First-principles data

Ba3As14 (#166) was studied in r2SCAN+rVV10, where its unit-cell volume (hexagonal axes) equals 1976 Å³ and its number of formula units Z equals 3.